Computed values

AlZnAsS in R3m was studied in HSE06+D3, where its total magnetic moment equals 0.00 μB/formula unit.